Calculated properties

Task: estimate the r²SCAN result for Cu4F8Rb (C2/m).
Answer: energy above the convex hull 86 meV/atom, crystal binding energy relative to isolated atoms 3.68 eV per atom, DOS(EF) 0.97 per eV per atom, band value of the electronic specific heat coefficient 29.8 mJ/(mol K²) and crystallographic density Dx 3.59 g/cm³